DFT results

crystal & space group & case & method & share of the lattice thermal conductivity that is tunnelling between modes at 300 K by the Boltzmann equation in a learned potential, with one element's mass changed [%] & share of the heat-carrying phonons' scattering that is by four-phonon collisions at 300 K by the Boltzmann equation in a learned potential, with one element's mass changed [%] & free path beyond which half of the heat is carried at 300 K by the Boltzmann equation in a learned potential, with one element's mass changed [nm] & lattice thermal conductivity along a at 300 K by the Boltzmann equation in a learned potential, with one element's mass changed [W/(m K)] & lattice thermal conductivity along b at 300 K by the Boltzmann equation in a learned potential, with one element's mass changed [W/(m K)] & lattice thermal conductivity along c at 300 K by the Boltzmann equation in a learned potential, with one element's mass changed [W/(m K)] \\
\hline
Hf2YKN4 & R-3m, rhombohedral & temperature: 300, mass of: K, mass: 85.5 & Boltzmann equation in PET-MAD, on a structure that the potential relaxed and DFT didn't, with K's mass set to 85.5 & 2.30 & 9.7 & 19.0 & 11.84 & 11.84 & 3.37 \\